Simulation summary

| compound | space group | theory | result |
|---|---|---|---|
| GaN | P4₂/mnm | PET-OMat-S (machine-learned potential) | cell volume V 98.38 Å³; number of atoms in the cell 8 |
| CsCl-type TlBr | Pm-3m | vdW-DF3-opt2 | cell volume V 61.96 Å³; number of atoms in the cell 2 |
| LiRh₂Ge | Fm3̄m | r2SCAN meta-GGA | cell volume V (Z = 4) 201.3 Å³ |
| LaIn | Cmcm | r2SCAN meta-GGA | cell volume V (16 atoms) 481.9 Å³ |
| TlBaI₃ | Cmcm | r2SCAN+rVV10 | cell volume V (Z = 4) 915.2 Å³ |
| ZnGe₂As₂S₂ | P3̄m1 | r2SCAN+rVV10 | cell volume V 152.7 Å³; number of atoms in the cell 7 |
| Rh₂In₅ | C2/m | PET-OMat-S (machine-learned potential) | cell volume V 295.5 Å³; number of formula units Z 2 |
| TiNb₂Co₉ | Cmmm | DFT (PBE) | cell volume V 284.7 Å³; number of atoms in the cell 24; volume per atom 11.86 Å³ |
| ZnGeAs₂ | C2 | optB88-vdW | cell volume V (8 atoms) 193.1 Å³ |
| fluorite-type AuAl₂ | - | DFT (PBEsol) | cell volume V (12 atoms) 217.3 Å³ |
| LaTlSeTe | P-6m2 | HSE06 hybrid DFT | cell volume V 281.8 Å³; number of formula units Z 2 |
| TaWMo | Amm2 | r2SCAN meta-GGA | cell volume V 197.4 Å³; number of formula units Z 4 |